* KCoScF6 in P312: r2SCAN+U shifted to the HSE06 gap ordinary index n_o at 589 nm (E ⊥ c) 1.45, refractive index along the c axis at 589 nm 1.42
* Ca2PCl in C2/c: r2SCAN+rVV10 shifted to the HSE06 gap real part of the refractive index at 589 nm with the electric field 16° off the a axis 2.48, refractive index along the b axis at 589 nm 2.54, refractive index at 589 nm at 18° to the c axis 2.64
* Sn5O2(PO4)2 in P-1: r2SCAN shifted to the HSE06 gap refractive index at 589 nm at 34° to the c axis 2.01, refractive index at 589 nm at 56° to the c axis 2.07, real part of the refractive index at 589 nm with the electric field 30° off the a axis 2.10
* Tl3Bi(PO4)2 in P-3m1: r2SCAN shifted to the HSE06 gap ordinary index n_o at 589 nm (E ⊥ c) 2.07, refractive index along the c axis at 589 nm 2.05
* C3H6BiI2NS2 in C2/c: r2SCAN shifted to the HSE06 gap + spin-orbit coupling refractive index along the b axis at 589 nm 2.47, real part of the refractive index at 589 nm with the electric field 33° off the a axis 2.48, refractive index at 589 nm at 30° to the c axis 2.74
* CsCuICl6 in P1: r2SCAN+rVV10 shifted to the HSE06 gap real part of the refractive index at 589 nm with the electric field 49° off the a axis 1.68, real part of the refractive index at 589 nm with the electric field 52° off the a axis 2.17, refractive index at 589 nm at 41° to the c axis 2.26
* NaBaLaH6 in P3: r2SCAN shifted to the HSE06 gap ordinary index n_o at 589 nm (E ⊥ c) 2.02, refractive index along the c axis at 589 nm 2.04
* (Br5)(AsF6) in C2/c: r2SCAN+rVV10 shifted to the HSE06 gap refractive index at 589 nm at 45° to the c axis 1.48, refractive index along the b axis at 589 nm 1.99, real part of the refractive index at 589 nm with the electric field 34° off the a axis 2.18
* Cs4Nb3Si4O17 in C2/m: r2SCAN shifted to the HSE06 gap index of refraction at 589 nm almost perpendicular to the ab-plane 0.45, refractive index along the b axis at 589 nm 1.83, real part of the refractive index at 589 nm with the electric field 6° off the a axis 1.88
* GaP3O9 in P21/c: r2SCAN shifted to the HSE06 gap refractive index at 589 nm at 51° to the c axis 1.52, refractive index along the b axis at 589 nm 1.52, real part of the refractive index at 589 nm with the electric field 35° off the a axis 1.53
* CuSb2F8 in C2/m: r2SCAN+rVV10 shifted to the HSE06 gap refractive index at 589 nm at 43° to the c axis 1.63, refractive index along the b axis at 589 nm 1.66, real part of the refractive index at 589 nm with the electric field 26° off the a axis 1.81
* Na4OsO5 in I4: r2SCAN shifted to the HSE06 gap ordinary index n_o at 589 nm (E ⊥ c) 0.03, refractive index along the c axis at 589 nm 1.01
* FrFe2S3 in Cmcm: r2SCAN+rVV10 shifted to the HSE06 gap n (E ∥ a, λ = 589 nm) 2.82, refractive index along the b axis at 589 nm 2.31, refractive index along the c axis at 589 nm 2.93
* RbCdPuS3 in P21/m: r2SCAN+rVV10 shifted to the HSE06 gap real part of the refractive index at 589 nm with the electric field 34° off the a axis 2.09, refractive index at 589 nm at 50° to the c axis 2.37, refractive index along the b axis at 589 nm 2.42
* Eu2BrClF2 in P4mm: r2SCAN shifted to the HSE06 gap ordinary index n_o at 589 nm (E ⊥ c) 1.86, refractive index along the c axis at 589 nm 1.81
* K2LaBiS4 in P2/m: r2SCAN+rVV10 shifted to the HSE06 gap index of refraction at 589 nm almost perpendicular to the ab-plane 2.44, real part of the refractive index at 589 nm with the electric field 3° off the a axis 2.67, refractive index along the b axis at 589 nm 2.72
* C7H8Br3N in P21/c: r2SCAN+rVV10 shifted to the HSE06 gap real part of the refractive index at 589 nm with the electric field 29° off the a axis 1.83, refractive index along the b axis at 589 nm 1.95, refractive index at 589 nm at 38° to the c axis 2.05
* LiURuO6 in P-31c: r2SCAN shifted to the HSE06 gap ordinary index n_o at 589 nm (E ⊥ c) 2.98, refractive index along the c axis at 589 nm 3.36
* C9H10AgNO3 in P21: r2SCAN+rVV10 shifted to the HSE06 gap refractive index at 589 nm at 10° to the c axis 1.68, refractive index along the b axis at 589 nm 1.83, n(589 nm) nearly ⊥ bc 1.89
* KUBS4 in P21/m: r2SCAN shifted to the HSE06 gap index of refraction at 589 nm almost perpendicular to the ab-plane 2.34, refractive index along the b axis at 589 nm 2.62, real part of the refractive index at 589 nm with the electric field 4° off the a axis 2.68
* MgZnS2 in Cm: r2SCAN shifted to the HSE06 gap refractive index at 589 nm at 24° to the c axis 2.18, real part of the refractive index at 589 nm with the electric field 14° off the a axis 2.19, refractive index along the b axis at 589 nm 2.20
* CuInTi4Se8 in R3m: r2SCAN shifted to the HSE06 gap ordinary index n_o at 589 nm (E ⊥ c) 3.35, refractive index along the c axis at 589 nm 2.98
* CaC2 in Immm: r2SCAN shifted to the HSE06 gap n (E ∥ a, λ = 589 nm) 1.84, refractive index along the b axis at 589 nm 2.24, refractive index along the c axis at 589 nm 1.90 [observed: CaC2 (I4/mmm): refractive index 1.75; CaC2 (tetragonal, I4/mmm): refractive index 1.75 (at 589 nm, single value)]
* MgNiGe2O6 in C2/c: r2SCAN+U shifted to the HSE06 gap refractive index at 589 nm at 33° to the c axis 1.84, refractive index along the b axis at 589 nm 1.86, real part of the refractive index at 589 nm with the electric field 44° off the a axis 1.87